Crystal; Space group; Method; Magnetic moment [μB/formula unit]
Y4Ru5Ir3B8; C2; PBE; 0.00